Simulation summary

Cs10 Ga9 H4 Mn1 O24 (space group P1, #1) / r2SCAN+rVV10 / magnetic moment per formula unit: 0.00 μB
As2 Se7 Si2 (space group Imm2, #44) / HSEsol / total magnetic moment: 0.00 μB per formula unit
Mg4 Ni1 Sc5 (space group P4/mmm, #123) / r2SCAN meta-GGA / net moment: 0.00 μB/formula unit
Cl4 Cs1 Mn1 (space group R-3, #148) / DFT (PBE) / magnetic moment per formula unit: 4.00 μB